DFT results

r2SCAN gives D023 HfAl3 (space group I4/mmm) an electrons per atom (filled shells, Hf 5d) of 3.6, a band centre from the Fermi level (filled shells, Hf 5d) of -2.58 eV, an electrons per atom (filled shells, Al 3p) of 2.1 and a band centre from the Fermi level (filled shells, Al 3p) of -3.92 eV.

HSE06+SOC predicts that the In0.25Ga0.75As0.6875Sb0.3125/Al0.625Ga0.375As0.25Sb0.75 interface (substrate: InP(001)) has an electron barrier from the first layer into the second of 0.709 eV, a hole barrier from the first layer into the second of -0.0566 eV, a theoretical first layer's gap of 0.550 eV and a theoretical second layer's gap of 1.20 eV.

r2SCAN gives Ta6CoRh5 (space group Immm, No. 71) a magnetisation of 0.026 T and a spin polarisation at Fermi level of -1 %.

r2SCAN predicts that a (100) slab of La2HfVN5 (space group Cmc2_1, No. 36) (outermost layer La2HfVN5, subsurface La2HfVN5) has an outer atoms move out from slab middle (La) of -0.12 Å, an outer atoms move out from slab middle (Hf) of -0.31 Å and an outer atoms move out from slab middle (V) of -0.03 Å.

r2SCAN predicts that Mo2Ni (space group I4/mcm, No. 140) has a lowest optical phonon at the zone centre (negative if imaginary) of 136.8 cm⁻¹.

r2SCAN gives the 193Ir Mössbauer spectrum of CoIr2 (space group Cm) a mean isomer shift against Ir metal of 0.41 mm/s.

r2SCAN gives HoTl3 (space group Pm-3m, No. 221) a shear modulus of 17.2 GPa, a Young's modulus of 46.9 GPa, a Poisson ratio of 0.36, a density of 12.4 g/cm³, a hydrostatic bulk modulus of 55.9 GPa and a universal anisotropy index of 0.35.

HSE06 predicts that ZrSiO4 (space group I41/amd) has a hole mass (harmonic mean over directions) of 2.317 m_e.

r2SCAN predicts that La3Pd3Ge8 (space group C2/m, No. 12) has an electrons per atom (filled shells, Ge 4s) of 1.4, a band centre from the Fermi level (filled shells, Ge 4s) of -8.40 eV, an electrons per atom (filled shells, Ge 4p) of 2.6 and a band centre from the Fermi level (filled shells, Ge 4p) of -3.07 eV.

r2SCAN predicts that a V_As× center in GaAlAsP (space group R3m, No. 160) (As-rich limit) has a unrelaxed formation energy of 4.55 eV and a change of net moment of 1 μB.

r2SCAN gives Y2RuPd (space group P4/mmm, No. 123) a shear modulus of 45.3 GPa, a Young's modulus of 119 GPa, a Poisson ratio of 0.31, a density of 7.83 g/cm³, a hydrostatic bulk modulus of 107 GPa and a universal anisotropy index of 0.33.

HSE06 gives Rb2Hg2Te2Se (space group C2/m, No. 12) a theoretical band gap of 1.08 eV.

r2SCAN predicts that T′-Nd2CuO4 (space group I4/mmm) (at 600 K) has a median free path (heat carriers) of 4.1 nm, a median speed (heat carriers) of 3.1 km/s and a median lifetime (heat carriers) of 2.1 ps.

r²SCAN+SOC predicts that Ti2CrAl (space group P4/mmm, No. 123) has an orbital moments (spins along c, Ti) of -0.004 μB and an orbital moments (spins along a, Ti) of -0.004 μB.

r2SCAN gives Ca2TiPt7P3 (space group I-4m2, No. 119) an interband ε2 (0.5 eV) of 33, an interband ε2 (0.75 eV) of 37, an interband ε2 (1 eV) of 27, an interband ε2 (1.25 eV) of 28, an interband ε2 (1.5 eV) of 30 and an interband ε2 (2 eV) of 22.

GFN1-xTB (tight binding) gives PbGe8Si3 (space group P3m1, No. 156) (pressurized to 2 GPa) (remark: without LO-TO splitting) a highest zone-center phonon of 393 cm-1.

r2SCAN predicts that TiFeSi2 (space group Immm) has an electrons per atom (filled shells, Ti 3d) of 3.1, a band centre from the Fermi level (filled shells, Ti 3d) of -2.30 eV, an electrons per atom (filled shells, Fe 3d) of 7.0, a band centre from the Fermi level (filled shells, Fe 3d) of -2.58 eV, an electrons per atom (filled shells, Si 3p) of 2.9 and a band centre from the Fermi level (filled shells, Si 3p) of -4.42 eV.

r²SCAN+SOC predicts that conduction electrons in Zn2TeS (space group Cm, No. 8) has a highest power factor over relaxation time (300 K) of 1.6 ×10¹⁰ W/(m K² s), a highest power factor over relaxation time (600 K) of 6.3 ×10¹⁰ W/(m K² s) and a highest power factor over relaxation time (900 K) of 15 ×10¹⁰ W/(m K² s).

HSE06+SOC predicts that the Al0.75Ga0.25As0.5625Sb0.4375/InP interface (substrate: InP(001)) has an electron barrier from the first layer into the second of -0.647 eV, a hole barrier from the first layer into the second of 0.487 eV, a theoretical first layer's gap of 1.544 eV and a theoretical second layer's gap of 1.384 eV.

r²SCAN+U shifted to the HSE06 gap gives MnAlGeO5 (space group Pnnm, No. 58) an onset of direct absorption at 1 per μm of 3.92 eV, a theoretical onset above band gap of 0.18 eV, an onset of direct absorption at 10 per μm of 3.93 eV, a direct absorption at 589 nm of 0.00 per μm and an efficiency of an ideal solar cell 0.5 μm thick by direct absorption of 0.1 %.

r²SCAN+rVV10 predicts that AmScSb (space group P4/nmm, No. 129) has an interband ε2 (3 eV) of 10 and an interband ε2 (5 eV) of 7.9.

PBEsol predicts that MnFeS3 (space group P2_1/m, No. 11) has a volume of 14.1 Å³/atom.

r²SCAN+rVV10 predicts that Sr4LaY3Te8 (space group R-3m, No. 166) has an interband ε2 (3 eV) of 2.7 and an interband ε2 (5 eV) of 8.8.

HSE06 gives Ba2CaSn2Sb4 (space group C2/m, No. 12) a theoretical band gap with spin-orbit coupling of 0.00 eV.

LDA predicts that iron monosilicide (space group Pm-3m, No. 221) ((001) plane strained biaxially by +3%, remaining dimensions unchanged) has a theoretical band gap of 0.00 eV. As measured, unstrained FeSi (cubic, P213) has a band gap of 0.06 eV (approximate, below 100 K; gap closes at higher temperature).

r2SCAN gives YZnF6 (space group Fm-3m) a states at the Fermi level of 0.32 per eV per atom.

r2SCAN predicts that RbPbScF6 (space group Imma, No. 74) has a mean Bader basin volume (Rb) of 28.6 Å³, a mean Bader basin volume (Pb) of 21.4 Å³, a mean Bader basin volume (Sc) of 8.1 Å³ and a mean Bader basin volume (F) of 16.9 Å³.

r²SCAN+rVV10 gives C14H16N2O6Zn (space group P-1) an electrons per atom (filled shells, C 2p) of 2.7, a band centre from the valence band top (filled shells, C 2p) of -5.05 eV, an electrons per atom (filled shells, O 2p) of 4.9 and a band centre from the valence band top (filled shells, O 2p) of -3.12 eV.

r2SCAN gives La3Ag2Zn (space group P4/mmm) an electrons per atom (filled shells, La 5d) of 2.4, a band centre from the Fermi level (filled shells, La 5d) of -1.64 eV, an electrons per atom (filled shells, La 4f) of 0.1, a band centre from the Fermi level (filled shells, La 4f) of -1.28 eV, an electrons per atom (filled shells, Ag 4d) of 9.7 and a band centre from the Fermi level (filled shells, Ag 4d) of -5.06 eV.

r²SCAN+rVV10 predicts that YPd3 (110) (Pm-3m) on a LaLuO3 (100) (Pnma) substrate has a shortest distance across of 2.16 Å.

r2SCAN gives Ti3NbRh4 (space group Pmma, No. 51) a states at the Fermi level per eV per atom of its element (Ti 3d) of 1.18, a states at the Fermi level per eV per atom of its element (Nb 4d) of 1.13 and a states at the Fermi level per eV per atom of its element (Rh 4d) of 0.43.

HSE06 gives tin niobate (space group C2/c, No. 15) ((001) biaxial strain, ε = +3%) a theoretical smallest direct gap of 2.793 eV.